DFT results

Calculations on Bi$_2$Se$_3$(0001) on top of tetragonal BaTiO$_3$(110) with r2SCAN+rVV10 yield a work of separation (WoS) of 0.299 J/m², a shortest film–substrate distance of 2.73 angstrom and an interface dipole of 0.0363 eV.

Calculations on ScN(100) on top of TiPtSn(100) with r2SCAN+rVV10 yield a work of separation (WoS) of 1.22 J/m², a shortest film–substrate distance of 2.12 angstrom and an interface dipole of -0.818 eV.